Simulation summary

Q: What does r2SCAN meta-GGA give for Mn5FeGe3 in P6_3/mcm, hexagonal?
A: The unit cell volume is 248.9 Å³ and the number of formula units Z is 2.

Task: estimate the rVV10 result for HPbSeCl in C2/m, monoclinic.
Answer: cell volume (Z = 4) 400.8 Å³

Task: estimate the r2SCAN meta-GGA result for MgGeF6 (magnesium hexafluorogermanate) in P312, trigonal.
Answer: volume of the unit cell 88.24 Å³ and number of atoms in the cell 8

Task: estimate the r2SCAN meta-GGA result for Sc5Re2C7 in Cmmm, orthorhombic.
Answer: cell volume 341.3 Å³ and number of formula units Z 2

Q: What does HSE06 hybrid DFT give for BeCN2 in I-4m2?
A: The cell volume V is 75.67 Å³, the number of formula units Z is 2 and the volume per atom is 9.459 Å³.

Task: estimate the r²SCAN+rVV10 result for 1T-tantalum diselenide in P-3m1, trigonal.
Answer: volume of the unit cell (3 atoms) 66.29 Å³

Q: What does DFT (PBEsol) give for Cu3AsTe4 in Fmm2?
A: The volume of the unit cell is 829.1 Å³ and the number of formula units Z is 4.

Task: estimate the DFT (PBE) result for CuMnO3 in P-1, triclinic.
Answer: volume of the unit cell (10 atoms) 99.20 Å³ and volume per atom 9.920 Å³

Q: What does DFT (PBEsol) give for Co2N (dicobalt nitride) in Pbcn, orthorhombic?
A: The unit-cell volume is 104.9 Å³ and the number of atoms in the cell is 12.

Q: What does r2SCAN meta-GGA give for CuMg14ZnO16 in Pmmm, orthorhombic?
A: The cell volume (Z = 1) is 298.6 Å³.

Task: estimate the r²SCAN+rVV10 result for Mo3Ir3Pd in P6_3/m, hexagonal.
Answer: cell volume (14 atoms) 204.8 Å³

Q: What does r²SCAN+rVV10 give for C12H13N5O5 in P2_1, monoclinic?
A: The unit-cell volume (Z = 2) is 620.2 Å³.

Q: What does PET-MAD-S 1.6+D3(BJ) (machine-learned potential) give for beta-cristobalite-type GeO2 in I-42d?
A: The conventional cell volume (Z = 4) is 187.2 Å³ and the volume per atom is 15.60 Å³.

Task: estimate the r2SCAN meta-GGA result for ErUN2 in P4/mmm.
Answer: unit cell volume (Z = 1) 57.20 Å³

Task: estimate the MS-B86bl result for Fe3Pb in P6_3/mmc, hexagonal.
Answer: cell volume V 119.4 Å³ and number of atoms in the cell 8

Task: estimate the r2SCAN meta-GGA result for Nb5MoN3 in Cm, monoclinic.
Answer: unit cell volume 238.5 Å³ and number of atoms in the cell 18

Task: estimate the r2SCAN meta-GGA result for Na4SnO3 in Cc, monoclinic.
Answer: unit cell volume 528.6 Å³, number of formula units Z 4 and volume per atom 16.52 Å³

Task: estimate the r²SCAN+rVV10 result for Rb2Be4SiAs2 in P2/m, monoclinic.
Answer: unit cell volume (9 atoms) 224.8 Å³

Task: estimate the Stillinger-Weber (force field) result for HgZn3Te4 in Amm2, orthorhombic.
Answer: cell volume V 473.8 Å³, number of formula units Z 2 and volume per atom 29.61 Å³

Task: estimate the MACE-MPA-0 (machine-learned potential) result for ZnGa2GeO6 in P-6m2, hexagonal.
Answer: conventional cell volume 113.6 Å³ and number of atoms in the cell 10

Q: What does DFT (PBEsol) give for LaAuInGe2 in I-4m2?
A: The volume of the unit cell (10 atoms) is 217.0 Å³.

Task: estimate the r²SCAN+rVV10 result for monoclinic ferric arsenate in P2_1/c, monoclinic.
Answer: cell volume 295.7 Å³ and number of formula units Z 4

Q: What does DFT (PBEsol) give for LaCu2Hg2 in Fmmm, orthorhombic?
A: The cell volume is 406.2 Å³ and the number of atoms in the cell is 20.

Q: What does vdW-DF give for chalcopyrite MgSnAs2?
A: The unit cell volume (16 atoms) is 484.5 Å³.

Task: estimate the r²SCAN+rVV10 result for Ga2Sn2O5 in Cmmm, orthorhombic.
Answer: volume of the unit cell 299.9 Å³ and number of formula units Z 2

Q: What does r2SCAN meta-GGA give for HgZn2S3 in Cmc2_1, orthorhombic?
A: The cell volume V (24 atoms) is 516.1 Å³.

Task: estimate the SOGGA result for Fe2NiZnP in P4/mmm, tetragonal (remark: not the ground state).
Answer: volume of the unit cell 68.40 Å³, number of atoms in the cell 5 and volume per atom 13.68 Å³

Task: estimate the PET-OMAD-S (machine-learned potential) result for Li2TaNbO6 in R3, rhombohedral.
Answer: unit-cell volume (hexagonal axes) 315.1 Å³ and number of atoms in the cell 30

Q: What does PET-OMat-S (machine-learned potential) give for Zr4CoNi in I422?
A: The unit cell volume is 221.2 Å³ and the number of atoms in the cell is 12.

Task: estimate the r²SCAN+rVV10 result for Ba2CaBi2 in I-42d, tetragonal.
Answer: conventional cell volume 3316 Å³ and number of atoms in the cell 80

Task: estimate the HSE06 hybrid DFT result for Zn4S2SeTe in P-4m2.
Answer: volume of the unit cell (8 atoms) 182.8 Å³ and volume per atom 22.85 Å³

Task: estimate the PET-OMAD-S (machine-learned potential) result for Si2GeSn in P-4m2, tetragonal.
Answer: volume of the conventional unit cell 95.84 Å³ and number of formula units Z 1